Simulation summary

BaMnSb$_2$ (#139) was studied in MACE-MPA-0 (machine-learned potential), where its volume of the unit cell equals 492.4 Å³, its number of formula units Z equals 4 and its volume per atom equals 30.77 Å³.
Within DFT-r2SCAN, SrAg$_2$O$_4$ (#88) is found to have a unit-cell volume of 384.7 Å³ and a number of formula units Z of 4.
Within r²SCAN+D3(BJ)-ATM, Na$_3$Tl$_2$InO$_6$ (#12) is found to have a volume of the conventional unit cell of 310.7 Å³ and a number of formula units Z of 2.
YLuAl2O6 (P21/c) was studied in DFT-r2SCAN, where its unit cell volume (Z = 2) equals 241.0 Å³.
Within DFT-r2SCAN, Fe$_7$AuB$_7$ (#63) is found to have a cell volume V (60 atoms) of 523.2 Å³ and a volume per atom of 8.720 Å³.
Within PET-MAD-S 1.6 (machine-learned potential), ordered Hf$_{0.5}$Zr$_{0.5}$TaS$_4$ (#89) is found to have a unit cell volume of 237.8 Å³ and a number of atoms in the cell of 12.
Within DFT-PBE, TlAg$_3$Te$_2$ (#59) is found to have a volume of the conventional unit cell (12 atoms) of 325.0 Å³.
corundum-type gallium(III) oxide was studied in DFT-PBE, where its cell volume V (hexagonal axes, Z = 6) equals 301.8 Å³ and its volume per atom equals 10.06 Å³.
Within r²SCAN+rVV10, CuCo$_2$As$_2$O$_8$ (#2) is found to have a conventional cell volume (13 atoms) of 152.2 Å³.
Within DFT (LDA), In (I4/mmm) is found to have a unit cell volume (2 atoms) of 49.23 Å³.
Within PBE+D3(BJ), ordered Cd$_{0.5}$Mg$_{0.5}$BrI (#25) is found to have a volume of the conventional unit cell (6 atoms) of 214.5 Å³ and a volume per atom of 35.75 Å³.
Within r²SCAN+rVV10, NaNdBr4 (P-1) is found to have a volume of the conventional unit cell of 363.2 Å³ and a number of formula units Z of 2.
Within revPBE+D3, full-Heusler Pd$_2$HfIn is found to have a cell volume (Z = 4) of 274.1 Å³.
Within DFT-PBEsol, CeZn$_2$Al$_2$ (#139) is found to have a volume of the unit cell (Z = 2) of 184.9 Å³ and a volume per atom of 18.49 Å³.
TiSiAs (#139) was studied in DFT-r2SCAN, where its unit cell volume (Z = 4) equals 190.0 Å³.
Within SevenNet-0 (machine-learned potential), MgZn$_3$O$_4$ (#38) is found to have a unit cell volume of 206.9 Å³ and a number of formula units Z of 2.
Within DFT-PBEsol, BaNiGe$_2$ (#63) is found to have a cell volume V of 335.8 Å³ and a number of atoms in the cell of 16.
MgZn3S2Te2 (R3m) was studied in DFT-PBEsol, where its unit cell volume (hexagonal axes, 24 atoms) equals 586.5 Å³ and its volume per atom equals 24.44 Å³.
HfW (#11) was studied in DFT-HSE06, where its conventional cell volume (4 atoms) equals 74.29 Å³ and its volume per atom equals 18.57 Å³.
C2H6Hg (P21/c) was studied in rVV10, where its unit cell volume (Z = 4) equals 381.7 Å³.
BaAgAs (P63/mmc) was studied in DFT-r2SCAN, where its unit cell volume equals 167.1 Å³ and its number of atoms in the cell equals 6.
niobium phosphide (#187) was studied in DFT-PBE, where its cell volume V (Z = 1) equals 32.25 Å³.
Sc8Si4TeSe3 (R-3m) was studied in PET-OMat-S (machine-learned potential), where its unit cell volume (hexagonal axes, 48 atoms) equals 1023 Å³ and its volume per atom equals 21.32 Å³.
Within DFT-r2SCAN, Ba6N3Te (P63/m) is found to have a conventional cell volume of 697.6 Å³ and a number of atoms in the cell of 20.
Within DFT-r2SCAN, YAg$_2$Al (#194) is found to have a cell volume V of 163.4 Å³, a number of atoms in the cell of 8 and a volume per atom of 20.43 Å³.
HCrO$_2$ (#87) was studied in DFT-r2SCAN, where its cell volume V (Z = 8) equals 317.0 Å³.
Within DFT (LDA), Ge3Si5 (Cm) is found to have a unit cell volume of 330.0 Å³ and a number of atoms in the cell of 16.
Within GAM, Ir$_5$Pd (#123) is found to have a unit cell volume (Z = 1) of 87.31 Å³.
AuInP$_2$ (#12) was studied in DFT-r2SCAN, where its volume of the unit cell equals 164.6 Å³ and its number of atoms in the cell equals 8.
BAlSb2 (R3m) was studied in DFT (LDA), where its unit cell volume (hexagonal axes, 12 atoms) equals 273.2 Å³.
Within DFT-r2SCAN, Li$_2$Pd$_3$Ag (#164) is found to have a cell volume V of 87.12 Å³, a number of formula units Z of 1 and a volume per atom of 14.52 Å³.
Mg4STe3 (Pmn21) was studied in PBEsol+D3(BJ), where its unit cell volume equals 473.1 Å³ and its number of atoms in the cell equals 16.